Q: What does HSE06 + spin-orbit coupling give for Mo2S6W (P3m1)?
A: The intrinsic Seebeck coefficient at 900 K is -124 μV/K.